Simulation summary

Carbon replacing oxygen in La2Si2O7 (P1) (1a (0.56, 0.63, 0.11)) was studied in r²SCAN with HSE06 band edges, where its ZPL energy for electron capture by the +2 charge state equals 3.51 eV, its structural relaxation energy after a defect of charge +2 captures an electron equals 1.37 eV, its average vibrational quantum for electron capture by a centre of charge +2 equals 116 meV, its Eem (radiative e⁻ capture, initial charge +2) equals 2.13 eV and its emission linewidth at 300 K for electron capture by the +2 charge state equals 0.95 eV.
Within r²SCAN with HSE06 band edges, nitrogen replacing oxygen in AgAlGe2O6 (C2/c) (Wyck. 8f, x/a = 0.15, y/b = 0.46, z/c = 0.47) (remark: further charges may be stable) is found to have a ZPL energy for electron capture by the 0 charge state of 1.66 eV, a structural relaxation energy after a defect of charge 0 captures an electron of 0.86 eV, an average vibrational quantum for electron capture by a centre of charge 0 of 66 meV, a classical electron capture barrier for charge state 0 of 0.18 eV, an Eem (radiative e⁻ capture, initial charge 0) of 0.80 eV and an emission linewidth at 300 K for electron capture by the 0 charge state of 0.61 eV.
Within HSE06, molybdenum replacing gallium in wurtzite GaN (P63mc) (remark: further charges may be stable) is found to have a ZPL energy for electron capture by the +2 charge state of 1.89 eV, a structural relaxation energy after a defect of charge +2 captures an electron of 0.62 eV, an average vibrational quantum for electron capture by a centre of charge +2 of 87 meV, a Huang–Rhys factor S (lower bound, electron capture, q = +2) of 7.2, a classical electron capture barrier for charge state +2 of 0.64 eV and an Eem (radiative e⁻ capture, initial charge +2) of 1.26 eV.
Fluorine replacing tellurium in ordered Cd0.5Zn0.5Te (I-42d) was studied in r²SCAN+rVV10 with HSE06 band edges, where its ZPL energy for electron capture by the 0 charge state equals 1.12 eV and its average vibrational quantum for electron capture by a centre of charge 0 equals 14 meV.
Within r²SCAN with HSE06 band edges, Ca vacancy in orthorhombic CaZrO3 (Pnma) (remark: further charges may be stable) is found to have a ZPL energy for electron capture by the +2 charge state of 4.19 eV and a structural relaxation energy after a defect of charge +2 captures an electron of 3.69 eV.
Within r²SCAN with HSE06 band edges, a gallium antisite on the vanadium site in GaVO4 (gallium vanadium oxide) (C2/m) (remark: further charges may be stable) is found to have a ZPL energy for electron capture by the -1 charge state of 1.92 eV, a structural relaxation energy after a defect of charge -1 captures an electron of 1.08 eV, an average vibrational quantum for electron capture by a centre of charge -1 of 48 meV, a Huang–Rhys factor S (lower bound, electron capture, q = -1) of 22.7 and an Eem (radiative e⁻ capture, initial charge -1) of 0.84 eV.
Within r²SCAN with HSE06 band edges, magnesium replacing aluminum in hexagonal BaAl2O4 (P63) (Wyckoff position 2b at (1/3, 2/3, 0.8)) is found to have a ZPL energy for electron capture by the 0 charge state of 4.21 eV, a structural relaxation energy after a defect of charge 0 captures an electron of 1.37 eV, an average vibrational quantum for electron capture by a centre of charge 0 of 58 meV, a Huang–Rhys factor S (lower bound, electron capture, q = 0) of 23.7, a classical electron capture barrier for charge state 0 of 1.48 eV and an Eem (radiative e⁻ capture, initial charge 0) of 2.84 eV.
K on Si's site in 4H-SiC (P63mc) (site 2a at 0 0 0) was studied in r²SCAN with HSE06 band edges, where its ZPL energy for electron capture by the +1 charge state equals 1.87 eV, its structural relaxation energy after a defect of charge +1 captures an electron equals 0.21 eV, its average vibrational quantum for electron capture by a centre of charge +1 equals 86 meV, its Huang–Rhys factor S (lower bound, electron capture, q = +1) equals 2.4, its classical electron capture barrier for charge state +1 equals 3.29 eV and its Eem (radiative e⁻ capture, initial charge +1) equals 1.66 eV.
A hydrogen vacancy in C8H14ClGaN6S2 (P-1) (2i site at (0.22, 0.23, 0.76)) was studied in r²SCAN+rVV10 with HSE06 band edges, where its ZPL (h⁺ capture at q = -1) equals 1.88 eV, its relaxation energy for hole capture in charge state -1 equals 0.37 eV, its ⟨ħω⟩ (h⁺ capture, initial q = -1) equals 112 meV, its classical activation energy for non-radiative capture of a hole by the defect with charge -1 equals 1.52 eV, its peak photon energy emitted if hole capture by the -1 charge state is radiative equals 1.50 eV and its FWHM at 300 K of the luminescence from hole capture by a centre of charge -1 equals 0.49 eV.
Within r²SCAN with HSE06 band edges, lithium in an interstitial position in MoO3 (molybdenum oxide) (P63/m) (remark: further charges may be stable) is found to have a ZPL (h⁺ capture at q = 0) of 3.48 eV, a relaxation energy for hole capture in charge state 0 of 0.84 eV, a ⟨ħω⟩ (h⁺ capture, initial q = 0) of 81 meV, a Huang–Rhys factor S (lower bound, hole capture, q = 0) of 10.3, a classical activation energy for non-radiative capture of a hole by the defect with charge 0 of 2.08 eV and a peak photon energy emitted if hole capture by the 0 charge state is radiative of 2.64 eV.
Within r²SCAN with HSE06 band edges, lithium in an interstitial position in BeCN2 (I-4m2) (remark: further charges may be stable) is found to have a ZPL (h⁺ capture at q = 0) of 3.09 eV, a relaxation energy for hole capture in charge state 0 of 2.12 eV, a ⟨ħω⟩ (h⁺ capture, initial q = 0) of 100 meV, a Huang–Rhys factor S (lower bound, hole capture, q = 0) of 21.1 and a classical activation energy for non-radiative capture of a hole by the defect with charge 0 of 0.11 eV.
Li on Ca's site in Ca5Si2O8(CO3) (P21/c) (site 4e at 0.33 0.01 0.13) was studied in r²SCAN with HSE06 band edges (remark: further charges may be stable), where its ZPL energy for electron capture by the 0 charge state equals 5.24 eV, its structural relaxation energy after a defect of charge 0 captures an electron equals 1.34 eV, its average vibrational quantum for electron capture by a centre of charge 0 equals 73 meV, its Huang–Rhys factor S (lower bound, electron capture, q = 0) equals 18.4, its classical electron capture barrier for charge state 0 equals 2.84 eV and its Eem (radiative e⁻ capture, initial charge 0) equals 3.90 eV.